Calculations on potassium iron oxide (K3Fe2O4) (space group Fdd2, #43) with r2SCAN+U yield a cell volume (Z = 8) of 1147 Å³.

With PET-OMat-S (machine-learned potential), we obtain for niningerite (MgS) a unit-cell volume of 142.7 Å³ and a number of formula units Z of 4.

Calculations on palladium platinum nickel silicide (Pd2PtNiSi4) (space group Pm, #6) with r2SCAN yield a unit cell volume of 113.5 Å³ and a number of formula units Z of 1.

With PBEsol, we obtain for Ag2H2OSe (space group Pm, #6) a volume of the unit cell (6 atoms) of 87.43 Å³ and a volume per atom of 14.57 Å³.

Calculations on nickel niobium sulfide (NiNb2S6) (space group C2/m, #12) with LDA yield a conventional cell volume (Z = 2) of 317.0 Å³.

Calculations on Zr3VZn8 (space group R3m) with r2SCAN yield a unit cell volume (hexagonal axes, 36 atoms) of 573.8 Å³ and a volume per atom of 15.94 Å³.

Calculations on Ge2SSe (space group Pmc21, #26) with rev-vdW-DF2 yield a volume of the conventional unit cell of 177.5 Å³, a number of formula units Z of 2 and a volume per atom of 22.19 Å³.

Calculations on rocksalt PbTe (space group Fm-3m, #225) with PBEsol yield a volume of the conventional unit cell of 267.5 Å³ and a number of formula units Z of 4.

With PBEsol, we obtain for barium strontium hafnium oxide (Ba2SrHf3O9) (space group Cmmm, #65) a cell volume V of 424.2 Å³ and a number of formula units Z of 2.

With PET-OMat-S (machine-learned potential), we obtain for FeMnPtNi (space group Pmmm) (remark: not the ground state) a unit-cell volume of 51.74 Å³ and a number of formula units Z of 1.

With r2SCAN, we obtain for strontium cobalt aluminum oxide (Sr2CoAlO6) (space group Fm-3m, #225) a unit cell volume (40 atoms) of 427.6 Å³ and a volume per atom of 10.69 Å³.

Calculations on CsAgPbF6 (space group P312) with PBEsol yield a unit-cell volume (9 atoms) of 200.4 Å³.

Calculations on Ca2Pt2Cd intermetallic (space group Immm, #71) with r2SCAN yield a unit cell volume of 222.7 Å³ and a number of atoms in the cell of 10.

With HSE06, we obtain for chalcopyrite MgSiP2 (space group I-42d) a volume of the conventional unit cell of 333.0 Å³ and a number of atoms in the cell of 16.

Calculations on Si5C3Ge2 (space group R3m, #160) with PET-MAD-S 1.6 (machine-learned potential) yield a unit-cell volume (hexagonal axes) of 415.8 Å³ and a number of atoms in the cell of 30.

With HSE06, we obtain for palmierite-type V2Sr3O8 a unit cell volume (hexagonal axes) of 553.1 Å³ and a number of atoms in the cell of 39.

With PBEsol, we obtain for awaruite (Ni3Fe) a volume of the unit cell (Z = 1) of 42.47 Å³ and a volume per atom of 10.62 Å³.

With HSE06, we obtain for Ac2O3 (space group R-3c) a volume of the unit cell (hexagonal axes, Z = 6) of 585.6 Å³.

Calculations on ZnTe (space group P63/mmc) with vdW-DF-C09 yield a unit cell volume of 114.3 Å³ and a number of atoms in the cell of 4.

Calculations on α-CdSO4 (space group Pmn21) with PBE yield a conventional cell volume of 156.8 Å³ and a number of atoms in the cell of 12.

Calculations on HfPdCuIn intermetallic (space group F-43m, #216) with r2SCAN yield a unit cell volume (Z = 4) of 269.3 Å³.

Calculations on Fe11Ga13O32 (space group P-1) with r2SCAN+U yield a volume of the unit cell (56 atoms) of 588.0 Å³.

Calculations on ScZrRu2 (space group P4/mmm) with r2SCAN yield a volume of the unit cell of 67.24 Å³, a number of atoms in the cell of 4 and a volume per atom of 16.81 Å³.

With PET-OMat-S (machine-learned potential), we obtain for LaGaGe (space group P-6m2) a conventional cell volume of 70.87 Å³ and a number of atoms in the cell of 3.

Calculations on C15 Cr2Zr with PBEsol yield a unit cell volume (Z = 8) of 350.7 Å³.

Calculations on ThCr2Si2-type BaPd2As2 (space group I4/mmm) with PBEsol yield a unit cell volume of 207.4 Å³ and a number of formula units Z of 2.

Calculations on cesium sodium antimonide (CsNa2Sb) (space group R3m, #160) with HSE06 yield a unit cell volume (hexagonal axes) of 517.5 Å³ and a number of atoms in the cell of 12.

Calculations on MgZrIrIn intermetallic (space group F-43m, #216) with MS2 yield a conventional cell volume (Z = 4) of 283.2 Å³.

With r2SCAN, we obtain for barium tantalum oxide (Ba2Ta3O9) (space group P-3m1, #164) a volume of the conventional unit cell of 195.7 Å³, a number of atoms in the cell of 14 and a volume per atom of 13.98 Å³.

Calculations on yttrium scandium aluminum nitride (YScAlN3) (space group Imm2, #44) with PBEsol yield a unit cell volume (12 atoms) of 137.2 Å³.

Calculations on ScMgFe2Ir4 intermetallic (space group P4/mmm, #123) with r2SCAN yield a conventional cell volume of 116.1 Å³, a number of atoms in the cell of 8 and a volume per atom of 14.51 Å³.

With PBEsol, we obtain for Y2AlCo3 intermetallic (space group R-3m, #166) a unit cell volume (hexagonal axes) of 276.4 Å³ and a number of formula units Z of 3.